Computed values

crystal; space group; functional; calculated band gap [eV]
scandium oxyfluoride; No. 216; r²SCAN; 5.21